Simulation summary

crystal; symmetry; system; functional; vacuum work function [eV]
TbZrSb (103); I4/mmm; terminated by Sb over Tb; r2SCAN+rVV10; 3.97
NdGeSi; Imma; (013) surface, ending in Si over Ge; DFT-r2SCAN; 4.19
MgY2Se3 (110); I4/mmm; 11.2 Å thick film; DFT-PBEsol; 2.85
Fe2CoAl (011); Immm; terminated by Fe over Co; DFT-r2SCAN; 4.07